{"formula": "TiTa2Si6", "sg": "C222", "xc": "r²SCAN", "volume of the unit cell (Z = 2) [Å³]": 257.0, "volume per atom [Å³]": 14.28}
{"formula": "β-gallia", "xc": "rev-vdW-DF2", "volume of the unit cell (20 atoms) [Å³]": 215.8}